We ran r2SCAN meta-GGA on triclinic CoSc2Lu4O12 (P1) and found that its volume is 11.8 Å³ per atom. We ran r²SCAN+U on tetragonal NiFr2F4 (I4/mmm) and found that its conduction-band effective mass parallel to the ab plane is 5.3 m₀. We ran r2SCAN meta-GGA on cubic Pt2Ce (Fd-3m) and found that its Re(ε) at 633 nm is -3.5 and its imaginary relative permittivity (2nk) at 633 nm is 24. We ran PBEsol+DMFT on neutral antisite Sn on the Ag sublattice (Sn(Ag)) in tetragonal SnAg2Pd9 (P4/mmm) (simulation box of 24 atoms) and found that its max. long-lived d moment (PM state) is 0.062 Bohr magnetons and its max. d-shell μ_inst is 0.674 Bohr magnetons. We ran DFT (PBEsol) on rhombohedral SnPb3Se4 (R-3m) (remark: without LO-TO splitting) and found that its ω_max(Γ) is 156 cm⁻¹. When rhombohedral Cr2AlMnSe6 (R3) (evaluated at temperature T = 300 K) is calculated with r2SCAN meta-GGA, the frequency ω at which the normalized cumulative κL reaches 50% is 55 cm⁻¹ and the frequency ω at which the normalized cumulative κL reaches 90% is 111 cm⁻¹. When Mg3PtAg (Cmcm) is calculated with r2SCAN meta-GGA (remark: metallic, and in good metals electrons carry most of the heat), the Pugh's ratio B/G is 2.47, the speed of sound (longitudinal) is 3.88 km/s, the transverse acoustic velocity is 1.99 km/s, the average elastic wave velocity vm is 2.23 km/s, the Debye temperature (ΘD) is 255 K and the minimum lattice thermal conductivity κ_min is 0.65 W/m·K. We ran r²SCAN+U+rVV10 shifted to the HSE06 gap on monoclinic potassium hexachloromolybdate(III) (K3MoCl6) (P21/c) and found that its zero-frequency electronic refractive index is 1.77, its high-frequency dielectric constant ε∞ is 3.13, its real part of the complex refractive index at 589 nm is 1.81, its long-wavelength Δn is 0.010, its Δn(589 nm) is 0.012 and its Abbe number Vd is 27. Experimentally, it has a refractive index of 1.702 (greatest principal value, N'g). When a Ca–C defect pair (Ca(Zr)–C(O)) in baddeleyite (zirconia) is calculated with HSE06 hybrid DFT, the net spin moment at charge +4 is 0 Bohr magnetons, the net spin moment at charge -1 is 1 Bohr magnetons, the net spin moment at charge -2 is 0 Bohr magnetons and the net spin moment at charge -4 is 0 Bohr magnetons. When double perovskite CaSr2TeO6 is calculated with r2SCAN meta-GGA, the density ρ is 5.23 g/cc, the E_hull (compound itself excluded from the hull) is -39 meV atom⁻¹ and the cohesive energy of the solid is 5.12 eV per atom. When AuSn4(001) (Ccce)/CaF2(111) (Fm-3m) is calculated with r²SCAN+rVV10 (remark: this method failed a lab check: work of separation), the work of interfacial separation is 0.22 J m-2. When F at the O position (F(O)) in triclinic Ba3V2O18P4 (P-1) (2i position, fractional coordinates 0.27, 0.69, 0.98) is calculated with HSE06 hybrid DFT (remark: further charges may be stable), the (+/0) level relative to the valence band maximum is 2.09 eV and the (+/0) level's depth below the conduction band minimum is 1.13 eV. When holes in Ag3SbSe2S2 (C2) is calculated with r²SCAN + SOC (remark: The undoped crystal's own electrons and holes change the coefficient by 10 μV/K or more up to 10¹⁸ per cm³ at 600 K and up to 10¹⁹ at 900 K, and the second set's often at heavier doping and lower temperature too. Those values, of which some even have their sign reversed, hang on the gap, and on giving electrons and holes the same relaxation time. r2SCAN usually makes a gap too narrow. HSE06 gives these bands a gap of 1.07 eV), the thermoelectric power at 300 K and a carrier density of 1e+18 cm⁻³ is 448 μV K⁻¹, the thermoelectric power at 300 K and a carrier density of 1e+19 cm⁻³ is 257 μV K⁻¹, the thermoelectric power at 300 K and a carrier density of 1e+20 cm⁻³ is 119 μV K⁻¹ and the thermoelectric power at 300 K and a carrier density of 1e+21 cm⁻³ is 77 μV K⁻¹. We ran r²SCAN+rVV10 on TiSi(210) (Pnma)/Ba2HfS4(001) (I4/mmm) (remark: this method failed a lab check: work of separation) and found that its work of interfacial separation is 1.10 J m-2. When rhombohedral Os2Fr3O8 (R-3m) is calculated with r2SCAN meta-GGA, the magnetic moment is 0.23 Bohr magnetons per atom. When monoclinic In4SiS4 (Cc) is calculated with r²SCAN+rVV10 and r²SCAN, the largest longitudinal piezoelectric stress constant is 0.64 C m⁻², the longitudinal piezoelectric d constant maximised over direction is 25.1 pC/N, the absolute hydrostatic piezoelectric constant dh is 5.9 pC/N, the maximum longitudinal piezoelectric voltage coefficient is 74.8 mV m/N, the maximum thickness-mode electromechanical coupling coefficient k_t² is 2.5 % and the maximum clamped-film piezoelectric constant e31,f is 0.61 C m⁻².